First-principles data

According to r2SCAN, β-barium tetraborate has a max. phonon frequency of 1348 cm⁻¹, a highest LO phonon frequency at Γ of 1348 cm⁻¹, an average phonon frequency ⟨ω⟩ of 627 cm⁻¹, a Debye temperature from the first moment of the phonon density of states of 1203 K, a widest gap in the phonon density of states of 0 cm⁻¹ and an E_ZPE of 116.6 meV per atom.